Computed values

Task: estimate the r²SCAN+rVV10 result for Br₄Cs₂I₂Pd (I4/mmm, tetragonal).
Answer: pressure coefficient of the band gap dE_g/dP -175 meV/GPa, calculated dE_g/d ln V 3.24 eV, calculated direct band gap deformation potential ∂E_g,dir/∂ln V 2.26 eV and hydrostatic bulk modulus 18.5 GPa